IrCoAl2 in P4/mmm / PBEsol / magnetic moment per formula unit 0.24 μB
Ba3WO6 (tribarium tungstate) in Fm-3m, #225 / r²SCANh / magnetic moment per formula unit 0.00 μB